First-principles data

1. ZnMoN2 (space group P6_3/mmc): r²SCAN electron eff. mass (ab plane) 0.62 m_0, effective electron mass in the c direction 0.45 m_0